HSE06 run on CaSc2Po4 (P2/m) finished: calculated band gap = 0.64 eV
HSE06 run on C11H11CuNO7 (P-1) finished: calculated band gap = 3.37 eV
spin-polarised G0W0 from HSE06 (with PBEsol+U's spin-orbit coupling added) run on NaV2O4 (C2/c) finished: CBM spin splitting (G0W0+SOC, HSE06 starting point) = 0.43 eV, QP band gap E_g (G0W0/HSE06, with SOC) = 2.05 eV, HSE06+G0W0+SOC energy of the lowest empty d level relative to the conduction band minimum = 0.00 eV
r2SCAN shifted to the HSE06 gap run on Tl4CdV5O15Cl (P4) finished: absorption threshold for vertical transitions at α = 1 μm⁻¹ = 3.13 eV, calculated absorption edge offset above E_g = 0.23 eV, absorption threshold for vertical transitions at α = 10 μm⁻¹ = 3.81 eV, direct contribution to the absorption coefficient at 589 nm = 0.00 per μm, ideal solar cell efficiency for a 0.5 μm thick absorber with direct absorption only = 3.6 %
r²SCAN run on Hf3Ni2Cu4 (P-62m) finished: magnitude of C_Q(Ni) = 23.0 MHz, highest Ni NQR frequency = 11.5 MHz
r²SCAN run on BaCaIn2Sn2 (P-3m1) finished: barium electric field gradient (V_zz) = 3.30 ×10²¹ V/m², EFG asymmetry parameter η at the Ba site = 0.00, magnitude of C_Q(Ba) = 18.8 MHz, highest Ba NQR frequency = 9.41 MHz, calcium electric field gradient (V_zz) = 0.71 ×10²¹ V/m², EFG asymmetry parameter η at the Ca site = 0.00
r²SCAN run on Nb4CAs2 (Pbam) finished: g(E_F) = 0.42 per eV per atom
HSE06 run on Ca2TaWO6 (R3) finished: max. abs. magnetic moment per W atom (within atomic spheres) = 1.35 Bohr magnetons
r2SCAN shifted to the HSE06 gap run on K3Na3N2O8 (Pbcn) finished: long-wavelength refractive index = 1.58, optical dielectric constant = 2.50, n(589 nm) = 1.59, optical birefringence (λ → ∞) = 0.001, birefringence value (Δn) at λ = 589 nm = 0.001, Abbe's number = 68
r2SCAN+rVV10 run on YbBiBr6 (R3) finished: heat of formation = -1.34 eV atom⁻¹
r2SCAN with HSE06 band edges run on cristobalite-type BAsO4, point defect V(As) (remark: further charges may be stable) finished: zero-phonon energy for electron capture at a centre of charge 0 = 3.43 eV, structural relaxation energy after a defect of charge 0 captures an electron = 1.11 eV, luminescence peak if a centre of charge 0 captures an electron radiatively = 2.32 eV, full width at half maximum of the emission band at 300 K for electron capture at charge 0 = 0.79 eV
GGA-PBEsol run on Ag3AuO6 (P1) finished: hole effective mass m_h* harmonically averaged over directions = 2.584 mₑ, mixing enthalpy with respect to Fdd2 Ag2O3 and Fdd2 Au2O3 = -9.530 meV atom⁻¹
r2SCAN+U run on hexagonal SrNiO3 (P63/mmc) (remark: elastically unstable) finished: mass density = 5.44 g/cm3
r²SCAN run on Hf2ZrPbO8 (P-42m) finished: average volume per atom = 11.3 Å³/atom
G0W0 with spin-orbit coupling run on MgGeTeO6 (P312) finished: calculated band gap = 5.63 eV
r2SCAN+rVV10 run on WMo2O8 (P-3m1) finished: electronic DOS in a window of about ±0.4 eV centered on the Fermi energy = 0.271 states/eV per atom